According to r2SCAN meta-GGA, Sc3Fe4Ge2Si2 [Immm, #71] has a Bader volume averaged over Sc sites of 11.0 Å³, a Bader volume averaged over Fe sites of 13.7 Å³, a Bader volume averaged over Ge sites of 23.1 Å³ and a Bader volume averaged over Si sites of 17.2 Å³.

At the r2SCAN meta-GGA level, LaY2MgN [P4/mmm] shows a Bader volume averaged over La sites of 28.6 Å³, a Bader volume averaged over Y sites of 22.0 Å³, a Bader volume averaged over Mg sites of 34.6 Å³ and a Bader volume averaged over N sites of 16.7 Å³.

According to r2SCAN meta-GGA, the Ta-Ru-Pt compound Ta2Ru3Pt3 [Pmmm, #47] has a Bader volume averaged over Ta sites of 11.9 Å³, a Bader volume averaged over Ru sites of 14.7 Å³ and a Bader volume averaged over Pt sites of 17.1 Å³.

At the r²SCAN+rVV10 level, C4H9NO2 [C2/c, #15] shows a Bader volume averaged over C sites of 7.6 Å³, a Bader volume averaged over H sites of 5.3 Å³, a Bader volume averaged over O sites of 16.7 Å³ and a Bader volume averaged over N sites of 12.9 Å³.

At the r²SCAN+rVV10 level, the rubidium silver copper chloride RbAgCu2Cl4 [I222, #23] shows a Bader volume averaged over Rb sites of 25.8 Å³, a Bader volume averaged over Ag sites of 21.9 Å³, a Bader volume averaged over Cu sites of 17.0 Å³ and a Bader volume averaged over Cl sites of 28.4 Å³.

According to r²SCAN+rVV10, RbTe2F9 [P-1, #2] has a Bader volume averaged over Rb sites of 24.5 Å³, a Bader volume averaged over Te sites of 15.9 Å³ and a Bader volume averaged over F sites of 15.1 Å³.

At the r2SCAN meta-GGA level, the Y-Co-In compound Y6CoIn2 [Imm2, #44] shows a Bader volume averaged over Y sites of 21.1 Å³, a Bader volume averaged over Co sites of 36.2 Å³ and a Bader volume averaged over In sites of 42.7 Å³.

According to r2SCAN meta-GGA, Pd8GaAl2 [Immm] has a Bader volume averaged over Pd sites of 17.4 Å³, a Bader volume averaged over Ga sites of 11.7 Å³ and a Bader volume averaged over Al sites of 6.0 Å³.

At the r2SCAN meta-GGA level, InMoSbO6 [P42nm, #102] shows a Bader volume averaged over In sites of 11.3 Å³, a Bader volume averaged over Mo sites of 10.7 Å³, a Bader volume averaged over Sb sites of 9.3 Å³ and a Bader volume averaged over O sites of 12.8 Å³.

At the r2SCAN meta-GGA level, the Gd-Rh compound GdRh5 [P6/mmm, #191] shows a Bader volume averaged over Gd sites of 16.6 Å³ and a Bader volume averaged over Rh sites of 16.8 Å³.

According to r2SCAN meta-GGA, the Sc-Rh-Ga-Al compound ScRhGaAl4 [P4/mmm, #123] has a Bader volume averaged over Sc sites of 11.4 Å³, a Bader volume averaged over Rh sites of 36.8 Å³, a Bader volume averaged over Ga sites of 23.8 Å³ and a Bader volume averaged over Al sites of 11.3 Å³.

At the r2SCAN meta-GGA level, the Zr-Cu-Zn compound Zr2Cu5Zn5 [Pmmm, #47] shows a Bader volume averaged over Zr sites of 15.8 Å³, a Bader volume averaged over Cu sites of 13.9 Å³ and a Bader volume averaged over Zn sites of 14.2 Å³.

At the r2SCAN meta-GGA level, the zirconium carbide Zr8C5 [R-3m, #166] shows a Bader volume averaged over Zr sites of 16.6 Å³ and a Bader volume averaged over C sites of 15.3 Å³.

At the r2SCAN meta-GGA level, the yttrium magnesium copper germanide YMgCu2Ge2 [P-3m1, #164] shows a Bader volume averaged over Y sites of 15.7 Å³, a Bader volume averaged over Mg sites of 5.6 Å³, a Bader volume averaged over Cu sites of 16.9 Å³ and a Bader volume averaged over Ge sites of 23.9 Å³.

According to r2SCAN meta-GGA, the scandium cobalt ruthenium silicide ScCoRuSi [F-43m, #216] has a Bader volume averaged over Sc sites of 8.8 Å³, a Bader volume averaged over Co sites of 12.9 Å³, a Bader volume averaged over Ru sites of 17.5 Å³ and a Bader volume averaged over Si sites of 13.3 Å³.

According to r²SCAN+U, the calcium manganese oxide CaMnO3 [I4/mmm, #139] has a Bader volume averaged over Ca sites of 11.0 Å³, a Bader volume averaged over Mn sites of 6.4 Å³ and a Bader volume averaged over O sites of 11.4 Å³.